At the DFT (PBEsol) level, the (001) surface of orthorhombic rubidium antimonide (RbSb) (space group P212121) (film 19.1 angstroms in thickness) shows a CBM depth below vacuum of 1.56 eV.
According to DFT-LDA, a 2D sheet of monoclinic Ga4In2Te5Se (space group Cm) (2 monolayers) (remark: doubtful) has a CBM depth below vacuum of 4.04 eV.
At the HSE06 hybrid DFT level, the (11-20) surface of RbK3Na2As2 (space group P3m1) (8.0 Å film) shows a CBM depth below vacuum of 2.30 eV.
At the r²SCAN+U level, monoclinic SrMo3O14P2 (001) (space group P21/m) (terminated by O over O and O, from the bulk band edges) shows a CBM depth below vacuum of 4.97 eV.
According to r2SCAN meta-GGA, the (100) surface of monoclinic gallium niobate (GaNbO4) (space group C2/m) (terminated by O over Nb, from the bulk band edges) has a CBM depth below vacuum of 6.09 eV.
According to HSE06 hybrid DFT, the (001) surface of orthorhombic barium lanthanum oxide (BaLa2O4) (space group Pnma) (terminated by O over O and Ba, from the bulk band edges) has a CBM depth below vacuum of 0.91 eV.
According to r²SCAN+rVV10, a neutral missing selenium atom (site 7 of 8) in a sheet of ordered MoSe1.6Te0.4 (30 atoms/cell) has a CBM depth below vacuum of 4.48 eV.
According to HSE06 hybrid DFT, tetragonal Ba4P2O (001) (space group I4/mmm) (terminated by Ba over P, from the bulk band edges) has a CBM depth below vacuum of 2.01 eV.
At the HSE06 hybrid DFT level, the (100) surface of orthorhombic calcium scandium sulfide (CaSc2S4) (space group Pnma) (terminated by Ca over S, from the bulk band edges) shows a CBM depth below vacuum of 3.18 eV.
According to r²SCAN+U, the (001) surface of monoclinic manganese(III) hydrogen pyrophosphate (MnHP2O7) (space group P21/c) (terminated by Mn over HO4, from the bulk band edges) has a CBM depth below vacuum of 6.06 eV.
At the r²SCAN+rVV10 level, triclinic C9H10CeNO12 (010) (space group P-1) (terminated by a half layer of H over H, from the bulk band edges) shows a CBM depth below vacuum of 3.76 eV.
According to HSE06 hybrid DFT, the (0001) surface of trigonal holmium oxysulfide (Ho2O2S) (space group P-3m1) (terminated by O over Ho, from the bulk band edges) (remark: 4f levels left out) has a CBM depth below vacuum of 1.83 eV.
At the HSE06 hybrid DFT level, orthorhombic NdPS (001) (space group Pnma) (terminated by S over S and Nd, from the bulk band edges) (remark: 4f levels left out) shows a CBM depth below vacuum of 4.94 eV.
According to r2SCAN meta-GGA, the (001) surface of monoclinic strontium yttrium aluminum oxide (Sr6Y2Al4O15) (space group C2) (terminated by SrO over Sr, from the bulk band edges) has a CBM depth below vacuum of -0.44 eV.
According to HSE06 hybrid DFT, the (10-10) surface of ZnMnSnF6 (space group P-31c) (ending in Zn (out of ZnMn) over half a plane of F, half a plane of F, Mn (out of ZnMn) and Sn2F4, from the bulk band edges) has a CBM depth below vacuum of 2.66 eV.
At the r2SCAN meta-GGA level, the (1110) surface of Be5Te3Se2 (space group I-4m2) (ending in Be5Te3Se2 over Be5Te3Se2, from the bulk band edges) shows a CBM depth below vacuum of 3.17 eV.
According to HSE06 hybrid DFT, the (010) surface of orthorhombic strontium zirconium oxide (Sr2ZrO4) (space group Pbam) (terminated by SrO over O, from the bulk band edges) has a CBM depth below vacuum of 0.02 eV.
According to r²SCAN+rVV10, the (100) surface of monoclinic antimony trisulfide (Sb2S3) (space group C2/m) (terminated by S over Sb and 2 S, from the bulk band edges) has a CBM depth below vacuum of 4.31 eV.
According to r²SCAN+rVV10, the (100) surface of monoclinic barium calcium indium phosphide (Ba2CaIn2P4) (space group C2/m) (terminated by P over In, from the bulk band edges) has a CBM depth below vacuum of 4.07 eV.
At the DFT (PBEsol) level, the (11-20) surface of trigonal radium cadmium antimonide (RaCd2Sb2) (space group P-3m1) (film 12.0 angstroms in thickness) shows a CBM depth below vacuum of 3.34 eV.
At the r2SCAN meta-GGA level, the (111) surface of YTi2O5 (space group Pmmn) (ending in O over O, O and TiO, from the bulk band edges) shows a CBM depth below vacuum of 2.89 eV.
At the WC level, the (001) surface of H2InPO5 (space group P-1) (13.0 Å film) shows a CBM depth below vacuum of 4.03 eV.
At the HSE06 hybrid DFT level, orthorhombic AlCuTeSe (011) (space group I212121) (terminated by Te over Al, from the bulk band edges) shows a CBM depth below vacuum of 3.75 eV.
At the HSE06 hybrid DFT level, monoclinic AuBaSbTe3 (11-1) (space group P21/m) (terminated by 2 Te over Au, from the bulk band edges) shows a CBM depth below vacuum of 4.07 eV.